{"formula": "Pd2In3", "sg": "P-3m1", "case": "+1% uniaxial strain along [11-20]", "xc": "PET-OMat-S (machine-learned potential)", "lowest optical phonon frequency at Γ (imaginary shown as negative) [1/cm]": 75.77}
{"formula": "SOI2", "sg": "P21/m", "case": "on the lattice of SOBr2", "xc": "rVV10", "lowest optical phonon frequency at Γ (imaginary shown as negative) [1/cm]": 36.62}
{"formula": "orthorhombic LiHSe", "sg": "Ama2, No. 40", "xc": "DFT (LDA)", "lowest optical phonon frequency at Γ (imaginary shown as negative) [1/cm]": 75.07, "one-third of the trace of the high-frequency dielectric tensor": 3.898, "mean long-wavelength refractive index": 1.974}
{"formula": "rhombohedral Sn2CSi", "sg": "R3m, No. 160", "xc": "PET-OMAD-S (machine-learned potential)", "lowest optical phonon frequency at Γ (imaginary shown as negative) [1/cm]": -53.48}
{"formula": "monoclinic Bi2RbAgS4", "sg": "C2, No. 5", "xc": "PET-OMAD-S (machine-learned potential)", "lowest optical phonon frequency at Γ (imaginary shown as negative) [1/cm]": -49.53}
{"formula": "monoclinic ZnMg2S3", "sg": "Cc, No. 9", "xc": "PET-OMat-S (machine-learned potential)", "lowest optical phonon frequency at Γ (imaginary shown as negative) [1/cm]": 74.56}
{"formula": "tetragonal ScAg2BO4", "sg": "I-4, No. 82", "case": "strained +1.2% in shear between [100] and [001]", "xc": "DFT-PBEsol", "lowest optical phonon frequency at Γ (imaginary shown as negative) [1/cm]": 58.14, "one-third of the trace of the high-frequency dielectric tensor": 5.236, "mean long-wavelength refractive index": 2.288}
{"formula": "CrSiTe3", "sg": "R-3", "case": "+2.4% uniaxial strain along [1-100]", "xc": "rVV10", "lowest optical phonon frequency at Γ (imaginary shown as negative) [1/cm]": 74.91}
{"formula": "MgRh2Si", "sg": "P4/mmm", "xc": "MACE-MPA-0 (machine-learned potential)", "lowest optical phonon frequency at Γ (imaginary shown as negative) [1/cm]": 100.1}
{"formula": "MnPd3", "sg": "Pm-3m", "case": "on the lattice of MnNi3", "xc": "DFT-PBEsol", "lowest optical phonon frequency at Γ (imaginary shown as negative) [1/cm]": 246.9}
{"formula": "rhombohedral GaIrFe6", "sg": "R-3m, No. 166", "xc": "PET-OMat-S (machine-learned potential)", "lowest optical phonon frequency at Γ (imaginary shown as negative) [1/cm]": 100.8}
{"formula": "orthorhombic AlCuPtIr", "sg": "Pmmm, No. 47", "xc": "optB88-vdW", "lowest optical phonon frequency at Γ (imaginary shown as negative) [1/cm]": 70.17}
{"formula": "CaCr2As2", "sg": "P-3m1", "xc": "PET-OMat-S (machine-learned potential)", "remark": "not the ground state", "lowest optical phonon frequency at Γ (imaginary shown as negative) [1/cm]": 102.3}
{"formula": "Na2Ga2S3Se", "sg": "P3m1", "case": "at 3 GPa", "xc": "rVV10", "lowest optical phonon frequency at Γ (imaginary shown as negative) [1/cm]": -26.92}
{"formula": "HfIr", "sg": "P4/mmm", "case": "on the lattice of NbIr", "xc": "hybrid DFT (HSE06)", "lowest optical phonon frequency at Γ (imaginary shown as negative) [1/cm]": 135.2}
{"formula": "trigonal Ca2SeH2", "sg": "P-3m1, No. 164", "xc": "MACE-MPA-0 (machine-learned potential)", "lowest optical phonon frequency at Γ (imaginary shown as negative) [1/cm]": 145.7}